When AgSnSb (P3m1) is calculated with optB88-vdW, the unit cell volume is 78.03 Å³, the number of formula units Z is 1 and the volume per atom is 26.01 Å³.

We ran r2SCAN on Ca$_{2}$AgO$_{2}$(AsO$_{4}$) (Cmc2$_{1}$) and found that its unit cell volume (40 atoms) is 580.4 Å³.

When Mn$_{13}$Fe$_{2}$ (C2/m) is calculated with r2SCAN, the unit-cell volume is 410.1 Å³ and the number of atoms in the cell is 30.

When Ra$_{6}$AgS$_{5}$ (P$\bar{3}$m1) is calculated with r2SCAN+rVV10, the conventional cell volume is 441.0 Å³ and the number of formula units Z is 1.